Crystal  Space group  Method  Remark  Imaginary refractive index (589 nm)
As₄Se₂S₃  C2/c  HSEsol  doubtful  0.350